PBEsol predicts that CdAg2SiSe2Te2 in Fmm2, No. 42 has a unit cell volume (Z = 4) of 885.4 Å³.

PET-OMat-S (machine-learned potential) predicts that NiPt2Fe3 in C2/m, No. 12 has a cell volume of 158.8 Å³ and a number of atoms in the cell of 12.

r²SCAN gives CrB-type AlHf a conventional cell volume (Z = 4) of 149.8 Å³ and a volume per atom of 18.72 Å³.

PBEsol gives Al2InAs2Sb in P3m1, No. 156 a unit-cell volume of 160.1 Å³ and a number of atoms in the cell of 6.

PBEsol gives delta-SnAu in P63/mmc, No. 194 a cell volume (4 atoms) of 90.17 Å³.

PET-OMat-S (machine-learned potential) gives SnTa2 in P63/mmc, No. 194 a volume of the unit cell (6 atoms) of 115.4 Å³ and a volume per atom of 19.24 Å³.

r2SCAN+rVV10 gives PtTe in P42/mmc, No. 131 a volume of the conventional unit cell (Z = 2) of 104.6 Å³.

LDA predicts that La2ScCu in P4mm has a unit cell volume (Z = 1) of 96.16 Å³.

BLYP predicts that AlNbO4 (aluminium niobate) in F-43m, No. 216 has a cell volume V of 596.2 Å³, a number of formula units Z of 4 and a volume per atom of 24.84 Å³.

r²SCAN gives CdBe3S2Se2 in R3m, No. 160 a volume of the conventional unit cell (hexagonal axes, 24 atoms) of 437.8 Å³.

GAM gives AlZn4 in Cmmm, No. 65 (remark: doubtful: it relaxed to a cell whose proportions differ from the given one's by over 8%) a unit cell volume of 175.1 Å³, a number of atoms in the cell of 10 and a volume per atom of 17.51 Å³.

r²SCAN predicts that TaMoAsP in Imm2 has a unit cell volume (Z = 2) of 127.3 Å³ and a volume per atom of 15.91 Å³.

r²SCAN gives InAuNi2 in P4/mmm, No. 123 a volume of the conventional unit cell (Z = 1) of 57.94 Å³ and a volume per atom of 14.48 Å³.

r²SCAN predicts that Pd2NiAs2 in Ibam, No. 72 has a volume of the unit cell of 307.0 Å³ and a number of atoms in the cell of 20.

r²SCAN gives Zn5Sm in P6/mmm, No. 191 a conventional cell volume of 101.5 Å³ and a number of formula units Z of 1.

PBE+D3(BJ) predicts that MoNbS4 in Pm, No. 6 has a cell volume (Z = 1) of 105.7 Å³.

r²SCAN gives V3Sb2 in R-3m, No. 166 a cell volume (hexagonal axes) of 534.0 Å³ and a number of atoms in the cell of 30.

r²SCAN gives Ni3CaBaGe2 in Pmma, No. 51 a cell volume of 280.1 Å³ and a number of atoms in the cell of 14.

PET-OMAD-S (machine-learned potential) predicts that ordered MoS1.5Se0.5 in Imm2, No. 44 has a volume of the conventional unit cell of 440.3 Å³ and a number of atoms in the cell of 24.

PBEsol gives MoTaSi in P-62m, No. 189 a unit cell volume (Z = 3) of 135.5 Å³.

r²SCAN gives Cd2Ca3SrO6 in C2, No. 5 a volume of the unit cell of 336.7 Å³, a number of formula units Z of 2 and a volume per atom of 14.03 Å³.

r2SCAN+rVV10 predicts that Sn4CdSe5 in P3m1, No. 156 has a unit cell volume of 278.6 Å³ and a number of atoms in the cell of 10.

PBEsol predicts that Sn2AuCu2Ag in I4mm, No. 107 has a cell volume (Z = 2) of 213.9 Å³ and a volume per atom of 17.82 Å³.

r²SCAN predicts that Al5CuTi4 in P-6m2, No. 187 has a unit cell volume of 158.5 Å³, a number of atoms in the cell of 10 and a volume per atom of 15.85 Å³.